First-principles data

With r2SCAN, against HSE06's band edges, we obtain for Ag_Zn in orthorhombic erbium zinc sulfide Er2ZnS4 (Pnma) (remark: 4f levels left out) an acceptor energy level EA measured from the top of the valence band of 0.73 eV and a deepest defect energy level (above the VBM or below the CBM, whichever is closer) of 0.73 eV.